- CaTa2O6 (Pm-3): a search for surface states (r2SCAN) (remark: may differ on a face or cut of like energy; the crystal distorts in a learned potential) theoretical extent of unoccupied surface states into the band gap 0.00 eV, theoretical energy by which filled surface states extend into the bandgap 0.20 eV, theoretical total extent of surface states into the band gap 0.20 eV